Crystal, Symmetry, Functional, ZnSe–CdSe mixing energy (P6222 endmembers as reference) [meV atom⁻¹]
Zn2CdSe3, I212121, r2SCAN meta-GGA, 13.84